With DFT-r2SCAN, we obtain for Y₃Mg₃RhAl₂ (space group P6̄2m) a resistivity times mean free path along worst axis of 19.6 ×10⁻¹⁶ Ω m². With r²SCAN+rVV10, we obtain for Ag3TeS4 (space group Pmn21) a resistivity times mean free path along worst axis of 335 ×10⁻¹⁶ Ω m². Calculations on Hf₄ZnGa₁₁ (space group P4mm) with DFT-r2SCAN yield a resistivity times mean free path along worst axis of 38.5 ×10⁻¹⁶ Ω m². Calculations on LaCo₂Ga₉ (space group P6/mmm) with DFT-r2SCAN yield a resistivity times mean free path along worst axis of 44.0 ×10⁻¹⁶ Ω m².